{"compound": "AgKTa2S6", "space_group": "Cmmm", "method": "GGA-PBEsol", "unit cell volume [Å³]": 410.8, "number of atoms in the cell": 20}
{"compound": "Y3AlC", "space_group": "Pm-3m", "method": "LDA", "volume of the conventional unit cell (5 atoms) [Å³]": 110.2}
{"compound": "GePtSiY", "space_group": "No. 8", "method": "MACE-MPA-0 (machine-learned potential)", "unit cell volume [Å³]": 616.4, "number of atoms in the cell": 32}
{"compound": "Ca4HIP2", "space_group": "No. 166", "method": "r²SCAN", "unit-cell volume (hexagonal axes, 24 atoms) [Å³]": 616.1, "volume per atom [Å³]": 25.67}